First-principles data

Q: What does DFT (r2SCAN) give for K3Sc3TiS8 (R-3m)?
A: The principal EFG component Vzz at the K site is -2.85 ×10²¹ V/m², the ηQ(K) is 0.36, the magnitude of the K quadrupole coupling constant is 4.15 MHz, the highest pure quadrupole resonance frequency of potassium is 2.12 MHz, the principal EFG component Vzz at the Sc site is 0.64 ×10²¹ V/m² and the ηQ(Sc) is 0.78.

Q: What does DFT (r2SCAN) give for Cr2RhB2 (Immm)?
A: The principal EFG component Vzz at the B site is -0.49 ×10²¹ V/m², the ηQ(B) is 0.07, the magnitude of the B quadrupole coupling constant is 0.478 MHz and the highest pure quadrupole resonance frequency of boron is 0.239 MHz.

Q: What does DFT (r2SCAN) give for LiPbGaF6 (P312)?
A: The principal EFG component Vzz at the Li site is -0.012 ×10²¹ V/m², the ηQ(Li) is 0.00, the magnitude of the Li quadrupole coupling constant is 0.011 MHz, the highest pure quadrupole resonance frequency of lithium is 0.006 MHz, the principal EFG component Vzz at the Pb site is -7.72 ×10²¹ V/m² and the ηQ(Pb) is 0.00.

Q: What does r2SCAN+rVV10 give for TlErMgBr6 (P-31c)?
A: The principal EFG component Vzz at the Br site is -10.7 ×10²¹ V/m², the ηQ(Br) is 0.07, the magnitude of the Br quadrupole coupling constant is 80.2 MHz and the highest pure quadrupole resonance frequency of bromine is 40.1 MHz.